{"formula": "tetragonal Ni3Sb", "sg": "I4/mmm", "case": "(100)-oriented surface, 3.7 Å slab", "xc": "HSE06", "remark": "doubtful: it includes the strain energy of another functional's geometry", "surface energy [J/m2]": 1.8}